Q: What does r2SCAN give for NaBiF6 [R-3]?
A: The vib. entropy (50 K) is 37.6 J/(mol K), the vib. entropy (100 K) is 89.6 J/(mol K), the vib. entropy (200 K) is 176.0 J/(mol K), the vib. entropy (298 K) is 240.0 J/(mol K), the vib. entropy (600 K) is 367.2 J/(mol K) and the vib. entropy (1000 K) is 466.4 J/(mol K).

Task: estimate the r2SCAN result for beta-BaMo2TeO9.
Answer: vib. entropy (50 K) 32 J/(mol K), vib. entropy (100 K) 94 J/(mol K), vib. entropy (200 K) 204 J/(mol K), vib. entropy (298 K) 292 J/(mol K), vib. entropy (600 K) 484 J/(mol K) and vib. entropy (1000 K) 640 J/(mol K)